DFT results

cubic CuSn2 [Fm-3m, #225]
functional: PET-OMat-S (machine-learned potential)
cell volume: 274.3 Å³
number of formula units Z: 4
volume per atom: 22.86 Å³

orthorhombic Mn3CoB4 [Amm2, #38]
functional: DFT (r2SCAN)
cell volume (16 atoms): 132.3 Å³

Hg5O2F5 [C2/m]
functional: r2SCAN+rVV10
cell volume (Z = 2): 356.9 Å³

WNi4Ru [F-43m]
functional: DFT (r2SCAN)
cell volume (24 atoms): 279.1 Å³